Simulation summary

DFT-r2SCAN gives Sr2Cu4Ge3Sb (P-4m2) a number of electrons in occupied 5s states per Sb atom of 1.7, an occupied Sb 5s band centre relative to E_F of -9.78 eV, a number of electrons in occupied 5p states per Sb atom of 3.8 and an occupied Sb 5p band centre relative to E_F of -3.60 eV. DFT-r2SCAN gives Mg2Pd4AuTe (R-3m) a number of electrons in occupied 4d states per Pd atom of 9.5, an occupied Pd 4d band centre relative to E_F of -2.97 eV, a number of electrons in occupied 5d states per Au atom of 9.8, an occupied Au 5d band centre relative to E_F of -4.36 eV, a number of electrons in occupied 5s states per Te atom of 1.8 and an occupied Te 5s band centre relative to E_F of -12.67 eV. r2SCAN+rVV10 gives HfTe4Cl6 (P-1) a number of electrons in occupied 5d states per Hf atom of 2.4, a number of electrons in occupied 5s states per Te atom of 1.9, a mean energy of the filled tellurium 5s states measured from the valence band edge of -10.52 eV, a number of electrons in occupied 5p states per Te atom of 3.7, a mean energy of the filled tellurium 5p states measured from the valence band edge of -2.27 eV and a number of electrons in occupied 3p states per Cl atom of 5.5. DFT-r2SCAN predicts that Zr3Ti2Ir3 (P6_3/mcm) has a number of electrons in occupied 4d states per Zr atom of 3.0, an occupied Zr 4d band centre relative to E_F of -2.31 eV, a number of electrons in occupied 3d states per Ti atom of 2.9, an occupied Ti 3d band centre relative to E_F of -2.01 eV, a number of electrons in occupied 5d states per Ir atom of 7.9 and an occupied Ir 5d band centre relative to E_F of -3.31 eV. r2SCAN+rVV10 gives C8H10Cu2F4N4O2 (P2_1/c) a number of electrons in occupied 3d states per Cu atom of 9.2, a mean energy of the filled copper 3d states measured from the valence band edge of -2.19 eV, a number of electrons in occupied 2p states per C atom of 2.3, a mean energy of the filled carbon 2p states measured from the valence band edge of -6.14 eV, a number of electrons in occupied 2p states per O atom of 5.0 and a mean energy of the filled oxygen 2p states measured from the valence band edge of -5.25 eV. r2SCAN+rVV10 predicts that Y5Ru2Te2 (Cmce) has a number of electrons in occupied 4d states per Y atom of 2.0, an occupied Y 4d band centre relative to E_F of -2.33 eV, a number of electrons in occupied 4d states per Ru atom of 7.5, an occupied Ru 4d band centre relative to E_F of -2.03 eV, a number of electrons in occupied 5s states per Te atom of 1.7 and an occupied Te 5s band centre relative to E_F of -12.36 eV. DFT-r2SCAN predicts that FeCo2 (C2/m) has a number of electrons in occupied 3d states per Fe atom of 6.7, an occupied Fe 3d band centre relative to E_F of -3.17 eV, a number of electrons in occupied 3d states per Co atom of 7.7 and an occupied Co 3d band centre relative to E_F of -3.13 eV. DFT-r2SCAN gives SrEuZn2O2S2 (P3m1) a number of electrons in occupied 2p states per O atom of 5.2, an occupied O 2p band centre relative to E_F of -4.90 eV, a number of electrons in occupied 3p states per S atom of 5.1 and an occupied S 3p band centre relative to E_F of -5.44 eV.